Q: What does DFT (r2SCAN) give for Bi2 Fe1 Hf3 Zr3 (space group P-62m, No. 189)?
A: The volume of the conventional unit cell (9 atoms) is 195.0 Å³ and the volume per atom is 21.66 Å³.

Q: What does DFT (PBEsol) give for C1 Sn1 Y2 (space group P63/mmc, No. 194)?
A: The volume of the conventional unit cell (8 atoms) is 174.4 Å³.